{"compound": "Hf3Ti2TaN6", "space_group": "R3m", "method": "r2SCAN", "total magnetization [μB per formula unit]": 0.00}